According to r2SCAN+SOC, Cu2ZnSiTeSe3 in Cm (remark: The undoped crystal's own electrons and holes change the coefficient by 10 μV/K or more up to 10¹⁸ per cm³ at 600 K and up to 10¹⁹ at 900 K, and the second set's often at heavier doping and lower temperature too. Those values, of which some even have their sign reversed, hang on the gap, and on giving electrons and holes the same relaxation time. r2SCAN usually makes a gap too narrow. HSE06 gives these bands a gap of 1.27 eV) has a number density of carriers of each sign without doping at 600 K of 4.1e+16 cm^-3 and a number density of carriers of each sign without doping at 900 K of 8.6e+17 cm^-3. At the DFT-r2SCAN level, the VRu$_{3}$Si$_{2}$(110) surface in P4/mmm, no. 123 (t$_{film}$ = 4.1 Å) (remark: doubtful: it includes the strain energy of another functional's geometry) shows a surface energy σ of 2.16 J m⁻². According to r2SCAN+rVV10, a-Si:H (8 at.% H, density 2.391 g/cm³) (remark: a learned potential made the glass) has a calculated pressure of 4.3 GPa. At the DFT-r2SCAN level, Ca2Ni3Al9 in Cmcm shows a volume-normalized absorption cross section of a small nanosphere in water (400–700 nm) of 9.2 μm²/μm³ and a volume-normalized absorption cross section of a small nanosphere in water (700–1350 nm) of 3.1 μm²/μm³. At the HSE06+BSE level, Ba$_{2}$CdF$_{6}$ in I4/mmm, no. 139 (with the lattice vectors of Ba$_{2}$CoF$_{6}$) shows an E$_{b}$ (lowest direct exciton) of 1.105 eV, a photon energy of the first optically allowed exciton resonance of 6.494 eV and a n$_{BSE}$(589 nm) of 1.639. According to DFT-PBEsol, YCoRhB$_{2}$C in I-4m2, no. 119 has an excess enthalpy over a mechanical mixture of I4/mmm YRh$_{2}$B$_{2}$C and I4/mmm YCo$_{2}$B$_{2}$C of 3.514 meV atom⁻¹. At the MACE-MPA-0 (machine-learned potential) level, Ba$_{4}$ZnO$_{5}$ in I4, no. 79 (remark: without LO-TO splitting) shows a highest phonon wavenumber at q = 0 (without LO–TO splitting) of 436 cm-1. At the r2SCAN+U level, Ca4Mn3SbO12 in P-1 shows a shortest Mn–O distance of 1.93 Å, a shortest Sb–O distance of 1.97 Å and a shortest Ca–O distance of 2.31 Å. According to PET-MAD-S 1.6 (machine-learned potential), ordered BeSn$_{0.5}$Si$_{0.5}$Sb$_{0.5}$As$_{1.5}$ in P1, no. 1 has a polycrystalline shear modulus in the Voigt-Reuss-Hill approximation of 44.68 GPa, a VRH-averaged elastic modulus E of 109.3 GPa, a highest phonon frequency at q = 0 for the cell used in the calculation of 537.8 cm-1, an excess enthalpy over a mechanical mixture of I-4 Be$_{2}$SnSiAs$_{4}$ and I-4 Be$_{2}$SnSiSb$_{4}$ of 21.15 meV atom⁻¹, a ν (Hill average) of 0.223 and a v$_{L}$ (polycrystal) of 5.087 km s⁻¹. According to DFT-r2SCAN, LiTlTeS3 in Cmcm has an EFG tensor eigenvalue V$_{zz}$ for Te of -7.68 ×10²¹ V/m² and an electric field gradient asymmetry η at the tellurium nucleus of 0.35. According to r2SCAN+rVV10, tetragonal Ba$_{2}$OTe(001) grown on SiO$_{2}$(001) [P4$_{1}$2$_{1}$2] has a shortest distance across the interface of 2.51 Å and an interface dipole barrier of -2.86 eV. According to DFT-r2SCAN, Pd$_{2}$CuGe in Cmcm, no. 63 has an absolute value of eQV_zz/h at the copper nucleus of 12.8 MHz, a highest NQR transition frequency for Cu of 6.58 MHz, an EFG tensor eigenvalue V$_{zz}$ for Ge of 8.95 ×10²¹ V/m², an electric field gradient asymmetry η at the germanium nucleus of 0.03, an absolute value of eQV_zz/h at the germanium nucleus of 42.4 MHz and a highest NQR transition frequency for Ge of 7.07 MHz.